DFT results

The point defect O_Se in β-gallium sesquiselenide (site 4a at 0.13 0.41 0.36, in the growth that favours it most) was studied in r²SCAN with HSE06 band edges, where its midgap formation energy equals 0.72 eV.

Within r²SCAN+rVV10, In4AlAs5 (R3m) is found to have a formation energy from the elements of -0.4 eV/atom.

The point defect Ga_S in chalcopyrite copper thiogallate (I-42d, no. 122) was studied in r²SCAN with HSE06 band edges, where its N_unpaired (q = +1) equals 0.00, its N_unpaired (q = 0) equals 1 and its N_unpaired (q = -1) equals 0.00.

Pa2PuO6 (P-3m1, no. 164) was studied in r2SCAN, where its net magnetic moment μ equals 0.7 Bohr magnetons per atom.

Within r2SCAN, V4Ga2C (Fd-3m) is found to have a main component V_zz of the EFG tensor at Ga of 5.34 ×10²¹ V/m², a η of the EFG at Ga of 0.05, a Ga quadrupolar coupling magnitude of 22.1 MHz, a highest nuclear quadrupole resonance frequency of gallium of 11.0 MHz, a main component V_zz of the EFG tensor at C of -0.32 ×10²¹ V/m² and a η of the EFG at C of 0.06.

Within r2SCAN, BaAlSn2 (Cmcm, no. 63) is found to have an Al quadrupolar coupling magnitude of 2.33 MHz and a highest nuclear quadrupole resonance frequency of aluminum of 0.628 MHz.

Within r2SCAN, TiCoSn (Pnma, no. 62) is found to have a magnitude of the spin contribution to the cobalt magnetic moment in the presence of SOC of 1.36 μ_B.

CaTiVCoCu (Imma, no. 74) was studied in r2SCAN, where its volumetric mass density equals 4.77 g/cm³, its ΔE vs. competing phases equals 48 meV per atom, its E_coh equals 4.17 eV/atom and its DOS at E_F equals 0.76 per eV per atom.

Within r2SCAN, CuAuZn2 (P4/mmm, no. 123) is found to have a formation energy from the elements of -0.2 eV/atom.

mohite (dicopper tin trisulfide) (+1% uniaxial strain along [001], other dimensions held) was studied in PBEsol, where its minimum optical phonon frequency ω_min at the Γ point (imaginary modes negative) equals 57.16 cm⁻¹.

P63/mmc CaIn2P2 (10-10) grown on Fm-3m NaBr (100) was studied in r²SCAN+rVV10, where its interfacial work of separation equals 0.29 J/m2, its shortest distance across the interface equals 2.89 Å and its interface dipole barrier equals 1.08 eV.

Ti4AgZn5 (P4/mmm, no. 123) was studied in r2SCAN, where its average volume per atom equals 15 Å³ per atom.

Within r²SCAN+rVV10, C9H16N2O4S (P21, no. 4) is found to have an energy above the ground-state hull of 172 meV per atom, an E_coh of 4.45 eV/atom and a volumetric mass density of 1.56 g/cm³.

HgBeS2 (Pna21, no. 33) (at 600 K) was studied in r2SCAN, where its κ_ph ∥ a equals 0.98 W/mK, its b-axis lattice thermal conductivity equals 1.0 W/mK and its lattice thermal conductivity κ_l in the c direction equals 0.94 W/mK.

Within r²SCAN+rVV10 with HSE06 band edges, 1L-ZrSeS/1L-MoS2 (remark: this method failed a lab check: barrier for holes) is found to have a ΔE_v (MoS2 relative to ZrSeS) of 0.007 eV.

CoNi2InN (P4/mmm) was studied in r2SCAN, where its magnetization equals 0.27 T and its spin polarisation P(E_F) equals -66 %.